Computed values

| formula | symmetry | case | method | result | measured |
|---|---|---|---|---|---|
| monoclinic hafnium oxide | C2/m, monoclinic | lattice parameters set to TiO2 values | HSE06 hybrid DFT | calculated band gap E_g 6.56 eV | HfO2 (phase not stated): band gap 6.0 eV (gate oxide) |
| monoclinic C4H9N3O2 | P21/c, monoclinic | - | r2SCAN+rVV10 | number of 2p electrons per nitrogen atom in filled states 3.8; normalized first moment of the occupied N 2p projected density of states about the VBM -4.93 eV | - |
| rock-salt indium phosphide | - | - | HSE12 | DOS within ~0.4 eV of E_F 0.366 states/eV per atom | - |
| orthorhombic Ag2CdSiS2Se2 | Fmm2, orthorhombic | phosphorus substituting for sulfur, sublattice concentration 1/8 | optB88-vdW | calculated maximum gap around the Fermi energy 0.422 eV; calculated highest occupied to lowest unoccupied eigenvalue gap 0.000 eV | - |